Computed values

## AlAu$_{3}$Ge$_{4}$Sr$_{2}$ (#115), uniaxially strained by +1.6% along [001], zero transverse strain
r2SCAN results
DOS near E$_{F}$ (about ±0.2 eV): 0.290 states/eV per atom

## AgCuScSi (#216), cell parameters taken from ScAgCuAl
HSEsol results
DOS near E$_{F}$ (about ±0.2 eV): 0.256 states/eV per atom
avg. Fermi velocity v$_{F}$: 8.740 10⁵ m/s

## TiNbZn4 (F-43m), -1.5% biaxial strain in the (001) plane
r2SCAN results
DOS near E$_{F}$ (about ±0.2 eV): 0.986 states/eV per atom
elastic strain energy: 6.164 meV per atom
⟨σ$_{∥}$⟩ (tension positive): -4.269 GPa

## AsNiTe (#156)
LDA results
DOS near E$_{F}$ (about ±0.2 eV): 0.420 states/eV per atom
avg. Fermi velocity v$_{F}$: 7.625 10⁵ m/s

## CoFeSiTa (#216)
r²SCAN+rVV10 results
DOS near E$_{F}$ (about ±0.2 eV): 0.200 states/eV per atom
avg. Fermi velocity v$_{F}$: 3.033 10⁵ m/s
spin polarisation in the vicinity of the Fermi level: 99.74 %
maximum site-projected spin moment: 1.208 μ_B

## antiperovskite tetramanganese nitride, external pressure of 12 GPa
HSE03 results
DOS near E$_{F}$ (about ±0.2 eV): 0.650 states/eV per atom
spin polarisation in the vicinity of the Fermi level: -77.25 %
maximum site-projected spin moment: 4.112 μ_B
measured: Mn4N (perovskite type, Pm-3m) at ambient pressure: ordered moment = 3.85 μB (for Mn, Mn(e) site, antiparallel to Mn(f))

## Au$_{2}$TiZn$_{2}$(001) surface (#63), 8.6 Å thick film
PBEsol results
DOS near E$_{F}$ (about ±0.2 eV): 0.629 states/eV per atom

## AgCu4Zn5 (P4/mmm)
r2SCAN results
DOS near E$_{F}$ (about ±0.2 eV): 0.246 states/eV per atom

## Co$_{2}$Ga$_{3}$Mg$_{2}$ (#12), +2% biaxial strain parallel to (001), zero out-of-plane strain
r2SCAN results
DOS near E$_{F}$ (about ±0.2 eV): 0.567 states/eV per atom
elastic strain energy: 6.200 meV per atom
⟨σ$_{∥}$⟩ (tension positive): 3.417 GPa

## BGa$_{2}$Ir$_{3}$ (#25)
LDA results
DOS near E$_{F}$ (about ±0.2 eV): 0.294 states/eV per atom

## Ti4Zn (I4/mmm), -1.2% biaxial strain in the (100) plane
PBEsol results
DOS near E$_{F}$ (about ±0.2 eV): 1.189 states/eV per atom
elastic strain energy: 2.623 meV per atom
⟨σ$_{∥}$⟩ (tension positive): -2.221 GPa

## Co2AgSn4 (R-3m), (10-11) surface, 3.6 Å film
r2SCAN results
remark: doubtful
DOS near E$_{F}$ (about ±0.2 eV): 0.730 states/eV per atom

## Co$_{3}$Pt (#221)
PBEsol results
DOS near E$_{F}$ (about ±0.2 eV): 1.197 states/eV per atom
avg. Fermi velocity v$_{F}$: 3.318 10⁵ m/s
spin polarisation in the vicinity of the Fermi level: -64.70 %
G$_{H}$: 113.4 GPa
E$_{VRH}$: 293.3 GPa
second-order elastic constant C$_{11}$: 322.7 GPa

## AgPdY$_{2}$ (#38)
BLYP results
DOS near E$_{F}$ (about ±0.2 eV): 0.681 states/eV per atom
avg. Fermi velocity v$_{F}$: 4.117 10⁵ m/s

## CuGe$_{3}$Sr (#107)
HSE06 results
DOS near E$_{F}$ (about ±0.2 eV): 0.192 states/eV per atom

## Au$_{2}$GeHgTe$_{4}$ (#121), uniaxially strained by +1% along [100], zero transverse strain
AM05 results
DOS near E$_{F}$ (about ±0.2 eV): 0.154 states/eV per atom

## B$_{3}$GaN$_{2}$Sb$_{2}$ (#44)
SOGGA results
DOS near E$_{F}$ (about ±0.2 eV): 0.206 states/eV per atom

## La$_{2}$SeSn (#166)
PBEsol results
DOS near E$_{F}$ (about ±0.2 eV): 0.462 states/eV per atom
avg. Fermi velocity v$_{F}$: 3.279 10⁵ m/s
G$_{H}$: 24.61 GPa
E$_{VRH}$: 64.80 GPa
second-order elastic constant C$_{11}$: 85.74 GPa
second-order elastic constant C$_{12}$: 40.86 GPa

## CaNiPb$_{2}$Rh (#119)
HSE06 results
DOS near E$_{F}$ (about ±0.2 eV): 0.468 states/eV per atom

## Bi$_{2}$IrLiO$_{6}$ (#146), -3.6% biaxial strain parallel to (11$\bar{2}$0), zero out-of-plane strain
mBEEF results
DOS near E$_{F}$ (about ±0.2 eV): 0.447 states/eV per atom

## PSb$_{2}$Y$_{3}$ (#164)
LDA results
DOS near E$_{F}$ (about ±0.2 eV): 0.175 states/eV per atom

## AuIn$_{3}$Ni$_{4}$ (#123)
rev-vdW-DF2 results
DOS near E$_{F}$ (about ±0.2 eV): 0.527 states/eV per atom

## CuPd$_{2}$Sn (#225), cell parameters taken from HfPd$_{2}$Sn
r²SCAN-L results
DOS near E$_{F}$ (about ±0.2 eV): 0.448 states/eV per atom
avg. Fermi velocity v$_{F}$: 8.109 10⁵ m/s

## AgAuSc$_{2}$ (#123)
HSEsol+SOC results
DOS near E$_{F}$ (about ±0.2 eV): 0.552 states/eV per atom
avg. Fermi velocity v$_{F}$: 5.976 10⁵ m/s

## CuIrW (#129), cell parameters taken from RuIrCu
PBEsol results
DOS near E$_{F}$ (about ±0.2 eV): 0.635 states/eV per atom
polarization-averaged intraband plasma energy: 6.147 eV
free-carrier plasma energy in the ab plane: 6.833 eV
intraband plasma frequency ω$_{p}$ (E ∥ c): 4.468 eV
direction-averaged resistivity scaling figure of merit (ρ$_{0λ}$): 7.415 10⁻¹⁶ Ω m²
basal-plane ρλ: 5.971 10⁻¹⁶ Ω m²

## Al$_{4}$Ni$_{2}$PtRu(110) surface (#99), 4.2 Å thick film
HSE06 results
remark: doubtful
DOS near E$_{F}$ (about ±0.2 eV): 0.382 states/eV per atom

## MoPd$_{4}$ (#87), +3% biaxial strain parallel to (001), zero out-of-plane strain
vdW-DF3-opt2 results
DOS near E$_{F}$ (about ±0.2 eV): 0.874 states/eV per atom

## Y2RuNiZn (Imm2), +1% biaxial strain in the (001) plane
rev-vdW-DF2 results
DOS near E$_{F}$ (about ±0.2 eV): 0.694 states/eV per atom

## AsSn$_{3}$Te$_{2}$(001) surface (#12), 19.7 Å thick film
LDA results
DOS near E$_{F}$ (about ±0.2 eV): 0.440 states/eV per atom

## Pt7Au2 (P-31m), (0001) surface, 13.7 Å film
HSE06 results
DOS near E$_{F}$ (about ±0.2 eV): 0.772 states/eV per atom

## Hf$_{6}$N$_{2}$O (#162)
rMS-RPBEl results
DOS near E$_{F}$ (about ±0.2 eV): 0.597 states/eV per atom

## ClNRe (#129)
r2SCAN results
DOS near E$_{F}$ (about ±0.2 eV): 0.246 states/eV per atom
spin polarisation in the vicinity of the Fermi level: -77.51 %
maximum site-projected spin moment: 0.948 μ_B